First-principles data

## Ag2InSe2S [Cc]
r²SCAN+rVV10 results
11 component of the elastic stiffness tensor in Voigt notation: 71.0 GPa
12 component of the elastic stiffness tensor in Voigt notation: 48.9 GPa
13 component of the elastic stiffness tensor in Voigt notation: 48.9 GPa
22 component of the elastic stiffness tensor in Voigt notation: 77.8 GPa
23 component of the elastic stiffness tensor in Voigt notation: 49.1 GPa
33 component of the elastic stiffness tensor in Voigt notation: 79.3 GPa

## Cs3KSb2O5 [Cm]
r²SCAN+rVV10 results
splitting of the top two valence bands: 0.29 eV

## Sr3H5Cl [Cmcm]
HSE06 hybrid DFT results
calculated bandgap: 3.2 eV

## CrF3 (chromic fluoride) [R-3c]
r²SCAN+U results
occupation n_3d per Cr atom: 3.8
centroid of the occupied Cr 3d PDOS (E_VBM = 0): -1.96 eV
occupation n_2p per F atom: 5.6
centroid of the occupied F 2p PDOS (E_VBM = 0): -3.66 eV

## Cs2FeTe2 [Ibam]
r²SCAN+rVV10 results
occupation n_5p per Te atom: 5.1
centroid of the occupied Te 5p PDOS (E_VBM = 0): -2.05 eV

## PoSe2 [C2/m]
perturbation theory (r²SCAN) results
high-frequency dielectric constant ε_∞ used in the AMSET calculation: 21.5

## WCu4 [R-3m], using the WPd4 cell parameters
PET-OMat-S (machine-learned potential) results
elastic stiffness constant C11: 94.24 GPa
elastic stiffness constant C12: 96.12 GPa
elastic stiffness constant C13: 19.88 GPa
elastic stiffness constant C33: 86.31 GPa
elastic stiffness constant C44: 25.55 GPa

## Al0.5625Ga0.4375As0.4375Sb0.5625/GaAs1−xSbx (x = 0.75) heterojunction (substrate: GaAs0.25Sb0.75(001))
HSE06 with spin–orbit coupling results
conduction band lineup (GaAs0.25Sb0.75 measured from Al0.5625Ga0.4375As0.4375Sb0.5625): -0.407 eV
valence band lineup (Al0.5625Ga0.4375As0.4375Sb0.5625 measured from GaAs0.25Sb0.75): -0.327 eV
calculated band gap E_g of Al0.5625Ga0.4375As0.4375Sb0.5625: 1.305 eV
calculated band gap E_g of GaAs0.25Sb0.75: 0.570 eV

## Y3Cu3Ga8 [Immm]
r2SCAN meta-GGA results
reflectance at a wavelength of 450 nm: 58 %
reflectance at a wavelength of 550 nm: 57 %
reflectance at a wavelength of 633 nm: 60 %
reflectance at a wavelength of 650 nm: 61 %

## trigonal MgI2 (01-11) grown on trigonal MgAl2C2 (10-11)
r²SCAN+rVV10 results
work of separation: 0.457 J m⁻²
closest atomic contact across the interface: 2.16 angstrom
interface dipole (ID): 0.0460 eV

## YAG (yttrium aluminium garnet)
r²SCAN shifted to the HSE06 gap results
direct-transition absorption onset at α = 10 × 10⁴ cm⁻¹: 7.64 eV
direct absorption coefficient at 589 nm: 0.00 per μm
ideal PCE at 0.5 μm absorber thickness (direct transitions only): 0.0 %

## Ca2Pt4GeSi3 [P-4m2]
r2SCAN meta-GGA results
formation enthalpy: -1.0 eV/atom

## MgAl2Te4 [I-42m]
r²SCAN+rVV10 results
density of states effective mass for electrons: 0.69 m_e
electron effective density of states (Nc) at 300 K: 1.4e+19 cm⁻³
splitting between the lowest and second-lowest conduction bands: 0.17 eV
effective mass of holes: 0.68 m_e
hole density-of-states effective mass: 3.5 m_e
effective DOS N_v (T = 300 K): 1.7e+20 cm⁻³

## NdPt3B [P4mm]
r2SCAN meta-GGA results
ρ: 14.99 g cm⁻³
energy relative to the most stable decomposition products: -42 meV/atom
total density of states (TDOS) at E_F: 0.12 per eV per atom

## RbSb2 [C2/m], (20-1) surface, ending in Rb over Sb
r²SCAN+rVV10 results
tensile surface stress τ averaged over in-plane directions: 0.2 N/m

## Ba4AlAs4 [P4_2/nmc]
r²SCAN+rVV10 results
reflectance at a wavelength of 450 nm: 27 %
reflectance at a wavelength of 550 nm: 25 %
reflectance at a wavelength of 633 nm: 26 %
reflectance at a wavelength of 650 nm: 25 %

## Y2O2(CN2) (yttrium oxide carbodiimide) [P6_3/mmc]
r2SCAN meta-GGA results
static ε_r: 11

## Ti2VPd [Fm-3m]
r2SCAN meta-GGA results
calculated bandgap: 0.0 eV

## L12 scandium trialuminide
r²SCAN with the coupling to phonons results
electronic heat capacity coefficient calculated with r2SCAN, after any correction for spin-orbit interaction: 3.30 mJ/(mol K²)

## PdAgF4 [C2/m], (100) surface, 7.1 Å film
HSE06 hybrid DFT results
density of states within about 0.2 eV of the Fermi energy: 0.107 states/eV per atom

## BaCr4S7 [P2_1/c]
r2SCAN meta-GGA results
hole effective mass at 2 degrees from the crystallographic c direction: 1.3 m_e
hole eff. mass (b direction): 4.8 m_e
hole effective mass at 2° from the normal to the bc plane: 5.6 m_e

## ZnAlAsS [R3m]
r2SCAN meta-GGA results
mean atomic volume: 21 Å3/atom

## Sr2Au6Ge3 [P-62m]
r2SCAN meta-GGA results
shear modulus: 16.2 GPa
modulus of elasticity in tension: 45.2 GPa
Poisson's ratio σ: 0.40
ρ: 10.9 g cm⁻³
bulk modulus −V(∂P/∂V): 73.1 GPa

## (012)-oriented Te2Se surface [P2/c]
r2SCAN meta-GGA results
γ_surf: 0.1 J m⁻²